r2SCAN+rVV10 gives trigonal Mg2SnI6 in P-31m a conventional cell volume of 331.4 Å³, a number of formula units Z of 1 and a volume per atom of 36.82 Å³. DFT (r2SCAN) predicts that Na2MgSiO4 in Pc has a volume of the conventional unit cell (16 atoms) of 200.6 Å³. DFT (PBEsol) gives tetragonal RhPd in P4/mmm a cell volume V (Z = 1) of 28.01 Å³ and a volume per atom of 14.00 Å³. hybrid DFT (HSE06) predicts that orthorhombic CsCuO in Cmcm has a cell volume of 323.6 Å³ and a number of formula units Z of 4. DFT (r2SCAN) predicts that tetragonal Sc2NiGa in P4/mmm has a cell volume (4 atoms) of 68.89 Å³. r2SCAN+rVV10 predicts that tetragonal CsVOF3 in P4212 has a unit cell volume of 189.2 Å³ and a number of formula units Z of 2. PBE+U gives monoclinic Gd2La3Ir2 in C2/c a unit cell volume (28 atoms) of 827.1 Å³ and a volume per atom of 29.54 Å³. DFT (r2SCAN) predicts that tetragonal La4Fe3IrSi4 in P-4m2 has a conventional cell volume (Z = 1) of 246.8 Å³ and a volume per atom of 20.57 Å³.